r2SCAN+rVV10 gives CsTl<sub>2</sub>SbO<sub>4</sub> (space group Pmn2<sub>1</sub>) a theoretical VBM–CBM gap of 1.9 eV.

HSE06 gives MgBeGe<sub>2</sub>As<sub>4</sub> (space group I-4) a theoretical VBM–CBM gap of 1.3 eV.

LDA gives Ga<sub>8</sub>TeSe<sub>7</sub> (space group P3m1) (uniaxial [11-20] strain of -1.5%) a theoretical VBM–CBM gap of 0.4 eV.

r²SCAN predicts that Cs<sub>3</sub>LiSn<sub>4</sub> (space group Cmcm) has a theoretical VBM–CBM gap of 0.9 eV.